Calculated properties

Q: What does r2SCAN give for Co2Fe4IrPt [P4/mmm]?
A: The unit-cell volume is 102.4 Å³ and the number of formula units Z is 1.

Task: estimate the r2SCAN result for Hf3N8Y5 [P4/mmm].
Answer: unit-cell volume (Z = 1) 213.0 Å³

Q: What does r2SCAN give for MnP-type tungsten monophosphide [Pnma]?
A: The unit-cell volume (Z = 4) is 116.3 Å³.

Task: estimate the PBEsol result for Ni3Sb2Sn2 [Cm].
Answer: unit-cell volume (Z = 2) 248.8 Å³ and volume per atom 17.77 Å³

Q: What does r2SCAN give for Sc3As2Te [I4/mmm]?
A: The unit-cell volume (Z = 2) is 265.7 Å³ and the volume per atom is 22.14 Å³.

Q: What does r²SCAN+U give for Ge4La6Mg4O23Sr2 [P1]?
A: The unit-cell volume (Z = 1) is 470.0 Å³ and the volume per atom is 12.05 Å³.

Q: What does r2SCAN give for Cu2FeSc8 [C2/m]?
A: The unit-cell volume is 436.5 Å³ and the number of formula units Z is 2.

Task: estimate the r2SCAN result for BiIn2Sb [I-42d].
Answer: unit-cell volume 589.5 Å³ and number of atoms in the cell 16

Q: What does r2SCAN give for Cr3Mn3S8 [R-3m]?
A: The unit-cell volume (hexagonal axes) is 778.3 Å³, the number of formula units Z is 3 and the volume per atom is 18.53 Å³.

Q: What does PBE+D3(BJ) give for AlAsGaSb [R3m]?
A: The unit-cell volume (hexagonal axes) is 314.4 Å³, the number of formula units Z is 3 and the volume per atom is 26.20 Å³.

Task: estimate the B3PW91 result for B2AsN [P-4m2].
Answer: unit-cell volume 37.97 Å³ and number of formula units Z 1

Q: What does r²SCAN+rVV10 give for BaCMn [P4/nmm]?
A: The unit-cell volume is 122.4 Å³, the number of formula units Z is 2 and the volume per atom is 20.40 Å³.

Task: estimate the PBE result for AgAlO2 [P63/mmc].
Answer: unit-cell volume 91.03 Å³, number of formula units Z 2 and volume per atom 11.38 Å³

Task: estimate the HSE06 result for As2CoPd2Rh [P-4m2].
Answer: unit-cell volume (6 atoms) 86.39 Å³

Q: What does PET-MAD-S 1.6 (machine-learned potential) give for InS [I4/mcm]?
A: The unit-cell volume is 408.8 Å³ and the number of formula units Z is 8.

Task: estimate the r²SCAN+rVV10 result for PbSSeSn [Pmc2_1].
Answer: unit-cell volume (Z = 2) 214.0 Å³